Simulation summary

CsRbCa2AsSb (space group P4mm) / r2SCAN+SOC / conventional cell volume (6 atoms): 235.8 Å³
La5Ge2P2 (space group Cmce) / r2SCAN+rVV10 / unit-cell volume (Z = 4): 973.8 Å³
Ge₇Si₅ (space group Cm) / AM05 / unit cell volume (Z = 2): 526.3 Å³
Ti₂C (space group P3̄m1) / GGA-PBEsol / volume of the unit cell: 38.84 Å³ / number of formula units Z: 1
β-Mg₂Si / r²SCAN / unit cell volume: 255.0 Å³ / number of atoms in the cell: 12 / volume per atom: 21.25 Å³
AgCuO2 (space group P63/mmc) / r2SCAN+U / unit cell volume (Z = 2): 93.68 Å³
Pd₅ZrAs (space group P4/mmm) / r²SCAN / unit cell volume (Z = 1): 114.5 Å³
ZrSrTeO₆ (space group P312) / r²SCAN / unit cell volume: 133.8 Å³ / number of atoms in the cell: 9 / volume per atom: 14.87 Å³
TlCuF3 (space group Pm-3m) / r²SCAN / unit cell volume: 68.35 Å³ / number of formula units Z: 1 / volume per atom: 13.67 Å³
TiRhCuAgO₄ (space group P4/nmm) / r2SCAN+U / volume of the unit cell (16 atoms): 237.0 Å³
CaBeO₄H₄ (space group I4₁/a) / r2SCAN+rVV10 / cell volume: 326.0 Å³ / number of formula units Z: 4
Sc3Ni2Hg (space group P4/mmm) / HSE / unit cell volume (6 atoms): 105.8 Å³
beta-Ga2O3 (space group C2/m) / GGA-PBEsol / volume of the unit cell: 211.4 Å³ / number of formula units Z: 4
TiNbBa₂O₆ (space group P4/mmm) / LDA / volume of the conventional unit cell: 128.3 Å³ / number of formula units Z: 1
In₅PAs₂Sb₂ (space group R3m) / PET-OMat-S (machine-learned potential) / volume of the conventional unit cell (hexagonal axes, 30 atoms): 951.4 Å³
Al₂Ni₂Co₃Ti₃ (space group C2/m) / r²SCAN / cell volume (20 atoms): 248.9 Å³ / volume per atom: 12.45 Å³
L12 PtNi3 (space group Pm-3m) / HSE (remark: doubtful: the run may have ended in a false, metastable or unconverged electronic or spin state) / conventional cell volume (4 atoms): 50.66 Å³
SiGe (space group P3̄m1) / r²SCAN / volume of the conventional unit cell: 85.79 Å³ / number of formula units Z: 2 / volume per atom: 21.45 Å³
SrRhBi2 (space group Cmcm) / r2SCAN+rVV10 / unit cell volume: 453.4 Å³ / number of formula units Z: 4
In5BN6 (space group P31m) / PET-OMat-S (machine-learned potential) / cell volume (Z = 1): 166.2 Å³
CuSr₂O₃ (space group Immm) / MACE-MPA-0 (machine-learned potential) / unit-cell volume (12 atoms): 179.3 Å³
In (space group Cmcm) / r2SCAN+rVV10 / volume of the conventional unit cell: 1058 Å³ / number of atoms in the cell: 40
MoHf₂Ge₂ (space group P4/mbm) / GGA-PBEsol / unit cell volume (Z = 2): 170.4 Å³
Pt₇Rh₄Ni (space group P3̄m1) / r²SCAN / cell volume: 174.4 Å³ / number of formula units Z: 1
Au₉Hf (space group C2/m) / r²SCAN / unit cell volume (Z = 2): 355.0 Å³
RhGa₂CuS₅ (space group Cm) / r2SCAN+rVV10 / cell volume V (90 atoms): 1700 Å³ / volume per atom: 18.89 Å³
AlGaZn₂Ir₄ (space group P4/mmm) / r²SCAN / unit cell volume: 108.3 Å³ / number of atoms in the cell: 8
Ga₄Hf₂Mg₂Sc₅B₁₆ (space group R3̄m) / r²SCAN / cell volume V (hexagonal axes, Z = 3): 984.0 Å³ / volume per atom: 11.31 Å³
AgLa (space group Cmcm) / BEEF-vdW / volume of the conventional unit cell: 236.8 Å³ / number of formula units Z: 4 / volume per atom: 29.60 Å³
Pb₄SSe₂Te (space group P4̄m2) / PET-OMat-S (machine-learned potential) / volume of the conventional unit cell: 332.4 Å³ / number of atoms in the cell: 8
BeCO₃ (space group P4₁22) / r²SCAN / volume of the conventional unit cell: 202.0 Å³ / number of atoms in the cell: 20 / volume per atom: 10.10 Å³
SrAg4Hg (space group P-6m2) / GGA-PBEsol / unit cell volume (Z = 1): 129.3 Å³